PtAu4Zn5 (P4/mmm) by r2SCAN => volume 15 Å³ per atom
titanium lanthanum oxide glass (Ti0.88La0.12O1.94) by r2SCAN+rVV10 (remark: a learned potential made the glass) => Cahill-Pohl minimum thermal conductivity at 300 K 1.1 W/(m K), Cahill-Pohl minimum thermal conductivity at high temperature 1.4 W/(m K), longitudinal speed of sound 6.28 km/s, transverse speed of sound 3.26 km/s
Fr2KMoF6 (Fm-3m) by r2SCAN+U => magnetisation 0.17 T
K3Ag2PuBr9 (C2/m) by r2SCAN+U => field gradient Vzz (Ag) 1.80 ×10²¹ V/m², field gradient's asymmetry (Ag) 0.56
ordered Bi2Se1.5S1.5 (Pmc21) by r2SCAN+rVV10 => rms displacement at 298 K (Bi, a) 0.115 Å, rms displacement at 298 K (Bi, b) 0.124 Å, rms displacement at 298 K (Bi, c) 0.127 Å, rms displacement at 298 K (Se, a) 0.108 Å, rms displacement at 298 K (Se, b) 0.110 Å, rms displacement at 298 K (Se, c) 0.112 Å
ordered Ba0.25Sr0.75Cu2B2O6 (P222) by r2SCAN+U => mean Bader basin volume (Ba) 23.3 Å³, mean Bader basin volume (Sr) 16.9 Å³, mean Bader basin volume (Cu) 12.6 Å³, mean Bader basin volume (B) 1.7 Å³, mean Bader basin volume (O) 15.2 Å³
RbMnBr2Cl (R-3m) by r2SCAN+U+rVV10 => field gradient Vzz (Br) -11.4 ×10²¹ V/m², field gradient's asymmetry (Br) 0.30, quadrupole coupling size (Br) 85.4 MHz, highest NQR line (Br) 43.4 MHz, field gradient Vzz (Cl) 9.81 ×10²¹ V/m², field gradient's asymmetry (Cl) 0.03
wurtzite BeTe, Fe-on-Be substitution by r2SCAN with HSE06 band edges => unpaired electrons (charge +1) 5, unpaired electrons (charge 0) 4, unpaired electrons (charge -1) 3